monoclinic Ru(HF2)F3 in C2/c, monoclinic | r2SCAN+rVV10 | V/N: 12 Å³ per atom
orthorhombic NaCa2TcO5 in Immm, orthorhombic | DFT (r2SCAN) | V/N: 13 Å³ per atom
CaHfSb2 in R3m | r2SCAN+rVV10 | V/N: 28 Å³ per atom
cubic Mo2ZnO4 in Fd-3m, cubic, +1.5% [110] uniaxial strain | DFT (PBEsol) | V/N: 11 Å³ per atom
rhombohedral LaScTe2 in R3m, rhombohedral | r2SCAN+rVV10 | V/N: 29 Å³ per atom
CaNi2Al3 in Cmcm | DFT (r2SCAN) | V/N: 16 Å³ per atom
orthorhombic CdZn4O5 in Pna21, orthorhombic | DFT (r2SCAN) | V/N: 13 Å³ per atom
triclinic C8H14O8 in P-1, triclinic | r2SCAN+rVV10 | V/N: 8 Å³ per atom
rhombohedral Rb3AuSe2 in R-3c, rhombohedral | r2SCAN+rVV10 | V/N: 38 Å³ per atom
tetragonal BaFe2Se4 in I4/m, tetragonal | DFT (r2SCAN) | V/N: 26 Å³ per atom
SrCaO2 in P4/mmm, 3 + 3 superlattice | DFT (PBEsol) | V/N: 15 Å³ per atom
rhombohedral WMoRuCo3 in R3m, rhombohedral | DFT (PBEsol) | V/N: 12 Å³ per atom
tetragonal Ir3In2Al in P4/mmm, tetragonal | PET-OMAD-S (machine-learned potential) | V/N: 16 Å³ per atom
monoclinic CaV4S8 in Cm, monoclinic | DFT (r2SCAN) | V/N: 21 Å³ per atom
rhombohedral MgCdO2 in R-3m, rhombohedral, (0001) in-plane biaxial strain of +2% | DFT (r2SCAN) | V/N: 12 Å³ per atom
rhombohedral Mg2Zn3SSe4 in R3m, rhombohedral, (10-10) in-plane biaxial strain of +0.8% | DFT (r2SCAN) | V/N: 24 Å³ per atom